{"compound": "ThZnPN", "space_group": "R-3m", "method": "r2SCAN", "cell volume V (hexagonal axes) [Å³]": 437.3, "number of atoms in the cell": 24}
{"compound": "ThMn12-type titanium dodecaberyllide", "method": "r2SCAN", "cell volume V [Å³]": 222.6, "number of atoms in the cell": 26}
{"compound": "K2BaSrI6", "space_group": "R3", "method": "MACE-MPA-0 (machine-learned potential)", "cell volume V (hexagonal axes) [Å³]": 1559, "number of atoms in the cell": 30}
{"compound": "TlCoO2", "space_group": "#11", "method": "r2SCAN+U", "cell volume V [Å³]": 119.8, "number of formula units Z": 2, "volume per atom [Å³]": 14.98}
{"compound": "CuAgCdSnSSe3", "space_group": "#1", "method": "r2SCAN50", "cell volume V [Å³]": 200.9, "number of atoms in the cell": 8}
{"compound": "VPd2Cu", "space_group": "#123", "method": "BLYP", "cell volume V [Å³]": 58.90, "number of atoms in the cell": 4, "volume per atom [Å³]": 14.73}
{"compound": "zinc blende cadmium(II) sulfide", "space_group": "#216", "method": "PET-OMAD-S (machine-learned potential)", "cell volume V (Z = 4) [Å³]": 198.0, "volume per atom [Å³]": 24.74}
{"compound": "Ta3Mo", "space_group": "#51", "method": "r2SCAN", "cell volume V (8 atoms) [Å³]": 138.8}